Simulation summary

Ag2In2SeS3 (C2), antisite In on the Ag sublattice (InAg), in the growth limit that most favours this defect | r²SCAN+rVV10 with HSE06 band edges (remark: further charges may be stable) | defect formation energy E^f for a mid-gap Fermi level 0.68 eV
kesterite CZTSe, Sn-site Sb (SbSn), in the growth limit that most favours this defect | r²SCAN with HSE06 band edges | defect formation energy E^f for a mid-gap Fermi level 0.72 eV
PbSnTe2 (R3m), Sn-site vanadium, in the growth limit that most favours this defect | r²SCAN+rVV10 with HSE06 band edges | defect formation energy E^f for a mid-gap Fermi level 0.41 eV
zinc selenite (ZnSeO3) (Pnma), H interstitial defect (H_i), in the growth limit that most favours this defect | r²SCAN with HSE06 band edges | defect formation energy E^f for a mid-gap Fermi level 1.78 eV
ZnInGaO4 (Cmcm), Sm on In's site, in the growth that favours it most | r²SCAN with HSE06 band edges | defect formation energy E^f for a mid-gap Fermi level 0.74 eV
CdSiAsP (Cc), As vacancy (VAs), in the growth limit that most favours this defect | r²SCAN with HSE06 band edges | defect formation energy E^f for a mid-gap Fermi level 2.36 eV
Bi7Ta3O18 (C2/m), O vacancy, site 8j at 0.19 0.2 0.92, in the growth that favours it most | r²SCAN with HSE06 band edges (remark: further charges may be stable; The perfect crystal gains by a distortion that a defect or a carrier set off in another calculation, so it is probably unstable at 0 K, and these numbers are for the undistorted form) | defect formation energy E^f for a mid-gap Fermi level 0.46 eV
Ti2Ru3As2 (R3m), H interstitial defect (H_i), in the growth limit that most favours this defect | r²SCAN with HSE06 band edges | defect formation energy E^f for a mid-gap Fermi level 1.73 eV
K2LiAlH6 (R-3m), K on Li's site, in equilibrium with the phases into which the crystal would decompose | r²SCAN with HSE06 band edges | defect formation energy E^f for a mid-gap Fermi level 1.36 eV
rutile-type zinc fluoride, Zn-site Mg (MgZn), in the growth limit that most favours this defect | r²SCAN with HSE06 band edges (remark: Its formation energy is below zero at every Fermi level, so either the crystal takes up this defect in bulk, or a competing phase that would limit it isn't listed) | defect formation energy E^f for a mid-gap Fermi level -0.11 eV
NaErO2 (C2/c), interstitial Na (Na_i), in the growth limit that most favours this defect | r²SCAN with HSE06 band edges (remark: further charges may be stable) | defect formation energy E^f for a mid-gap Fermi level 1.00 eV
TlSbP2S6 (P2_1), P vacancy (VP), 2a (0.19, 0.29, 0.33), allowed μi giving the lowest defect ΔHf | r²SCAN+rVV10 with HSE06 band edges (remark: further charges may be stable; From another starting structure this defect rearranged the whole cell, so a lower form exists, its energies are upper limits, and its levels may be wrong) | defect formation energy E^f for a mid-gap Fermi level 0.99 eV
ordered Mg0.25Cd0.75Te (P-43m), interstitial Te (Te_i), in the growth limit that most favours this defect | r²SCAN+rVV10 with HSE06 band edges | defect formation energy E^f for a mid-gap Fermi level 1.83 eV
zinc arsenate (Zn3(AsO4)2) (P2_1/c), H interstitial defect (H_i), in the growth limit that most favours this defect | r²SCAN with HSE06 band edges (remark: further charges may be stable) | defect formation energy E^f for a mid-gap Fermi level 0.28 eV
Zn2TeSe (Cm), Al on Zn's site, site 2a at 0 0 0, in the growth that favours it most | r²SCAN+rVV10 with HSE06 band edges | defect formation energy E^f for a mid-gap Fermi level 0.18 eV
calcium tartrate (C4H4CaO6) (C2/c), H vacancy (VH), at (0.23, 0.22, 0.89), Wyckoff 8f, μi from equilibrium with the crystal's decomposition phases | r²SCAN+rVV10 with HSE06 band edges | defect formation energy E^f for a mid-gap Fermi level 1.11 eV